{"compound": "Hf₂ZrTaN", "space_group": "#123", "method": "DFT-r2SCAN", "states at the Fermi level [per eV per atom]": 0.53}
{"compound": "Na₂Dy₂B₂TeO₁₀", "space_group": "#14", "method": "DFT-r2SCAN", "electrons per atom (filled shells, Dy 5d)": 1.2, "band centre from the valence band top (filled shells, Dy 5d) [eV]": -2.77, "electrons per atom (filled shells, B 2p)": 1.1, "band centre from the valence band top (filled shells, B 2p) [eV]": -4.05, "electrons per atom (filled shells, Te 5s)": 0.7, "band centre from the valence band top (filled shells, Te 5s) [eV]": -9.49}
{"compound": "BaCo(CO3)2", "space_group": "P-1", "method": "r2SCAN+U", "mean Bader basin volume (Ba) [Å³]": 24.0, "mean Bader basin volume (Co) [Å³]": 9.2, "mean Bader basin volume (C) [Å³]": 3.4, "mean Bader basin volume (O) [Å³]": 14.1}
{"compound": "Ca₃CoScO₆", "space_group": "#167", "method": "DFT-HSE06", "electronic permittivity": 4.05, "refractive index": 2.01, "birefringence": 0.170, "reflectance below the gap": 0.113, "electronic polarisability [Å³ per formula unit]": 15.3}